ordered Ba<sub>0.5</sub>Sr<sub>1.5</sub>InO<sub>3</sub>Cl (Cmm2) was studied in r2SCAN+rVV10, where its shallow-donor binding energy in the hydrogenic effective-mass approximation equals 34.85 meV, its a<sub>B</sub>* of a hydrogen-like donor equals 13.5 Å and its total (electronic + ionic) dielectric constant ε<sub>0</sub> for screening of a point charge equals 15.4.
Within r2SCAN, Lu<sub>2</sub>MgZrN<sub>4</sub> (I4/mmm) is found to have a shallow-donor binding energy in the hydrogenic effective-mass approximation of 0.7 meV, an a<sub>B</sub>* of a hydrogen-like donor of 125.9 Å and a total (electronic + ionic) dielectric constant ε<sub>0</sub> for screening of a point charge of 82.2.